First-principles data

FeCo2Al8 (Immm) by PBEsol+DMFT (remark: not the ground state) -> γ 15.73 mJ/(mol K²)
PdTcO4 (P21/c, #14), on the lattice of MnPdO4 by PBEsol+DMFT -> γ 14.670 mJ/(mol K²)
Co2CaO6 (P-31m, #162) by PBEsol+DMFT -> γ 85.932 mJ/(mol K²)
VWB4 (Pmmm) by PBEsol+DMFT -> γ 7.968 mJ/(mol K²)
Nb (Pm-3n) by PBEsol+DMFT -> γ 3.630 mJ/(mol K²); vs lab value: Nb (bcc, Im-3m): Sommerfeld coefficient = 7.79 mJ/(mol K²)
MoNbVP3 (R3, #146), -1.6% biaxial strain in the (0001) plane by PBEsol+DMFT -> γ 8.904 mJ/(mol K²)
Ga5ZnRu4 (P4/mmm, #123) by PBEsol+DMFT -> γ 17.50 mJ/(mol K²)
CoFeVTi (F-43m, #216), +1.6% biaxial strain in the (001) plane by PBEsol+DMFT -> γ 34.124 mJ/(mol K²)